DFT results

DFT-PBEsol gives the Li-Ag-Cu compound LiAg2Cu2 (Cmcm) a unit cell volume (Z = 4) of 277.5 Å³. rev-vdW-DF2 gives CdI2-type S2Si a volume of the unit cell of 54.92 Å³ and a number of formula units Z of 1. GFN1-xTB (tight binding) gives AsIn4P3 (Pm) a cell volume V of 215.5 Å³ and a number of formula units Z of 1. r²SCAN+rVV10 predicts that barium indium arsenide (Ba3InAs3) (Pnma) has a unit-cell volume (28 atoms) of 931.8 Å³. rev-vdW-DF2 gives zinc tin oxide (ZnSnO2) (Imma) a volume of the unit cell of 276.1 Å³, a number of formula units Z of 4 and a volume per atom of 17.26 Å³. PET-MAD-S 1.6 (machine-learned potential) predicts that CdZn3S4 (Amm2) has a unit cell volume of 351.5 Å³ and a number of formula units Z of 2. CHGNet 0.3.0 (machine-learned potential) gives 2H-LiNbS2 a cell volume (8 atoms) of 127.0 Å³. SevenNet-l3i5 (machine-learned potential) predicts that the La-Pd-Pt compound La9Pd4Pt2 (P1) has a unit cell volume (15 atoms) of 424.5 Å³. DFT-r2SCAN predicts that the La-Y-Cu compound LaY2Cu4 (Immm) has a cell volume V (Z = 2) of 297.5 Å³ and a volume per atom of 21.25 Å³. PBE+D3(BJ) gives RbO3I (R3m) a cell volume (hexagonal axes) of 280.3 Å³, a number of atoms in the cell of 15 and a volume per atom of 18.68 Å³. MACE-MPA-0 (machine-learned potential) gives yttrium copper oxide (YCu7O12) (Im-3) a cell volume of 398.0 Å³, a number of formula units Z of 2 and a volume per atom of 9.949 Å³. r²SCAN+D4 gives C8H6I4 (P-1) a cell volume of 305.2 Å³ and a number of atoms in the cell of 18. SevenNet-0 (machine-learned potential) predicts that molybdenum niobium chromium nitride (MoNbCrN3) (Imm2) has a conventional cell volume (12 atoms) of 123.2 Å³. r²SCAN+rVV10 gives Ba2Rh2SnSi (P4mm) a volume of the conventional unit cell of 176.9 Å³, a number of atoms in the cell of 6 and a volume per atom of 29.48 Å³. DFT-r2SCAN predicts that barium zirconium titanium oxide (Ba2Zr2TiO8) (Cm) has a cell volume (Z = 2) of 363.0 Å³. DFT-r2SCAN predicts that C2NS2Sc6 (C2/m) has a volume of the unit cell (Z = 2) of 345.8 Å³. r²SCAN+rVV10 gives calcium tin sulfide (CaSnS2) (P2_1/c) a volume of the conventional unit cell of 385.8 Å³ and a number of formula units Z of 4. DFT-PBEsol gives strontium calcium sulfide (SrCaS2) (R-3m) a volume of the conventional unit cell (hexagonal axes) of 294.1 Å³ and a number of formula units Z of 3. r²SCAN+D3(BJ)-ATM gives Al2CuGaIr2Ti3 (Amm2) a cell volume (Z = 2) of 264.0 Å³. MACE-MPA-0 (machine-learned potential) predicts that magnesium zirconium oxide (MgZrO3) (P4mm) has a unit cell volume of 74.69 Å³, a number of atoms in the cell of 5 and a volume per atom of 14.94 Å³. r²SCAN0 gives rubidium yttrium fluoride (Rb3YF6) (I4/mmm) a conventional cell volume of 467.6 Å³ and a number of atoms in the cell of 20. DFT-r2SCAN predicts that the Hf-Au-Al compound HfAuAl (P-6m2) has a volume of the unit cell (Z = 1) of 53.97 Å³. MACE-MPA-0 (machine-learned potential) predicts that BaCaTiO4 (I4mm) has a cell volume (Z = 2) of 201.0 Å³. rev-vdW-DF2 predicts that zirconium titanium nickel telluride (ZrTiNi4Te6) (Pm) has a cell volume of 275.7 Å³ and a number of formula units Z of 1.